Task: estimate the GGA-PBE result for CdZn2In2O6 (R3m).
Answer: cell volume V (hexagonal axes) 461.4 Å³ and number of formula units Z 3

Task: estimate the MACE-MPA-0 (machine-learned potential) result for AuMnSb (P4/nmm).
Answer: cell volume V 120.5 Å³, number of formula units Z 2 and volume per atom 20.08 Å³

Q: What does GGA-PBEsol give for LiMg<sub>6</sub>CrO<sub>8</sub> (P4/mmm)?
A: The cell volume (Z = 1) is 146.7 Å³.

Q: What does r²SCAN+rVV10 give for CrRuTe<sub>3</sub> (C2/m)?
A: The unit cell volume is 460.6 Å³, the number of atoms in the cell is 20 and the volume per atom is 23.03 Å³.

Task: estimate the GGA-PBEsol result for NiRuCu3 (Imm2).
Answer: unit cell volume (Z = 2) 116.1 Å³

Q: What does r²SCAN+U give for FeAuF6 (P-1)?
A: The volume of the conventional unit cell is 110.2 Å³ and the number of formula units Z is 1.

Task: estimate the r²SCAN result for PtS (platinum(II) sulfide) (P4<sub>2</sub>/m).
Answer: volume of the conventional unit cell (16 atoms) 275.3 Å³

Q: What does HSE give for AgInAu<sub>2</sub>Sn<sub>2</sub> (R3m)?
A: The cell volume (hexagonal axes, 18 atoms) is 420.6 Å³.

Q: What does r²SCAN+rVV10 give for Sr(ClO<sub>4</sub>)<sub>2</sub> (strontium perchlorate) (C2/c)?
A: The unit cell volume (44 atoms) is 543.4 Å³ and the volume per atom is 12.35 Å³.

Q: What does SevenNet-0+D3(BJ) (machine-learned potential) give for Si<sub>4</sub>N<sub>4</sub>SO (Cm)?
A: The cell volume is 248.6 Å³ and the number of formula units Z is 2.

Q: What does HSE06+D3 give for ScAlAs2 (P3m1)?
A: The volume of the conventional unit cell is 85.20 Å³, the number of formula units Z is 1 and the volume per atom is 21.30 Å³.

Task: estimate the DFT-LDA result for NiAgCu<sub>2</sub>Al<sub>6</sub> (P3m1).
Answer: unit cell volume 144.9 Å³, number of formula units Z 1 and volume per atom 14.49 Å³

Task: estimate the HSE result for Co3InAl2 (P4/mmm).
Answer: volume of the unit cell (Z = 1) 73.71 Å³

Q: What does r²SCAN give for Ca<sub>3</sub>STe<sub>2</sub> (P-3m1)?
A: The unit cell volume is 175.4 Å³ and the number of atoms in the cell is 6.

Q: What does PBE+D3(BJ) give for WMo2ReSe8 (P-6m2, #187)?
A: The unit cell volume is 234.8 Å³, the number of formula units Z is 1 and the volume per atom is 19.57 Å³.

Q: What does r²SCAN give for NdZn<sub>11</sub> (I4<sub>1</sub>/amd)?
A: The volume of the unit cell (Z = 4) is 742.6 Å³ and the volume per atom is 15.47 Å³.

Task: estimate the SevenNet-0+D3(BJ) (machine-learned potential) result for ZnSnN<sub>2</sub> (zinc tin nitride) (R3m).
Answer: conventional cell volume (hexagonal axes, Z = 3) 164.7 Å³

Q: What does r²SCAN+U give for Rb<sub>2</sub>Mn<sub>3</sub>O<sub>4</sub> (C2/c)?
A: The cell volume V (36 atoms) is 594.4 Å³.

Q: What does GGA-PBEsol give for Ge2Si (P21)?
A: The unit cell volume (12 atoms) is 234.6 Å³.

Task: estimate the SevenNet-l3i5 (machine-learned potential) result for Ba<sub>3</sub>Be<sub>3</sub>As<sub>2</sub>PH<sub>3</sub> (R3).
Answer: cell volume V (hexagonal axes, Z = 3) 675.1 Å³

Q: What does r²SCAN+rVV10 give for Ca<sub>3</sub>C<sub>3</sub>Br<sub>2</sub> (Cmcm)?
A: The unit cell volume is 628.5 Å³ and the number of atoms in the cell is 32.

Task: estimate the r²SCAN+rVV10 result for Na2SnO2 (P-1).
Answer: unit-cell volume 315.0 Å³, number of formula units Z 4 and volume per atom 15.75 Å³

Task: estimate the PET-OMat-S (machine-learned potential) result for InGa<sub>3</sub>As<sub>3</sub>Sb (Pmm2).
Answer: unit cell volume 213.4 Å³ and number of formula units Z 1

Q: What does GFN1-xTB (tight binding) give for Ge3Si2C (P3m1)?
A: The cell volume V (Z = 2) is 237.1 Å³ and the volume per atom is 19.76 Å³.